Simulation summary

Calculations on CaNiIr4 in #187 with DFT (r2SCAN) yield a cell volume (Z = 1) of 99.30 Å³.
Calculations on NaAgO2 in #47 with DFT (PBEsol) yield a cell volume of 51.95 Å³, a number of formula units Z of 1 and a volume per atom of 12.99 Å³.
Calculations on Rb2BaPuF8 in I-4m2 with r²SCAN+U yield a cell volume (Z = 2) of 448.1 Å³.
Calculations on LaYMn2Rh2P4 in C222 with MACE-MPA-0 (machine-learned potential) yield a cell volume of 314.4 Å³ and a number of atoms in the cell of 20.
With DFT (PBEsol), we obtain for BaAlF6 in Fm-3m a cell volume (32 atoms) of 668.0 Å³.
Calculations on RuO2 in P42/mnm with DFT (r2SCAN) yield a cell volume (6 atoms) of 62.88 Å³.
With r²SCAN+rVV10, we obtain for ZnIn2SnP4 in #82 a cell volume of 382.1 Å³, a number of atoms in the cell of 16 and a volume per atom of 23.88 Å³.
Calculations on thorium monotelluride in #221 with DFT (r2SCAN) yield a cell volume of 57.66 Å³ and a number of formula units Z of 1.
Calculations on wurtzite cadmium sulfide with DFT (r2SCAN) yield a cell volume (Z = 2) of 101.9 Å³.
With DFT (PBEsol), we obtain for K3InF6 in #225 a cell volume (40 atoms) of 746.1 Å³ and a volume per atom of 18.65 Å³.
Calculations on CdSnSe in P3m1 with DFT (r2SCAN) yield a cell volume of 77.44 Å³ and a number of formula units Z of 1.
With PBE+U, we obtain for MnSnF4 in I41md a cell volume (Z = 4) of 398.9 Å³ and a volume per atom of 16.62 Å³.
Calculations on IrRhCdGa in #216 with hybrid DFT (HSE06) yield a cell volume (16 atoms) of 239.2 Å³.
With BEEF-vdW, we obtain for SrSnSe2 in #166 a cell volume (hexagonal axes) of 369.3 Å³, a number of formula units Z of 3 and a volume per atom of 30.78 Å³.
Calculations on L12 PdAu3 with DFT (r2SCAN) yield a cell volume (Z = 1) of 68.42 Å³.
Calculations on InAlSb2 in #122 with PBE+D4 yield a cell volume of 512.2 Å³ and a number of atoms in the cell of 16.